DFT-HSE06 gives BeSn2F6 (C2/c) a calculated electronic band gap of 5.2 eV.
r²SCAN+rVV10 and r²SCAN predicts that Ba4BiSbO (I4mm) has a maximum thickness-shear electromechanical coupling coefficient k² of 1.6 %, a highest e_31,f under substrate clamping of 0.25 C/m2 and a maximum energy harvesting figure of merit of 0.38 GPa.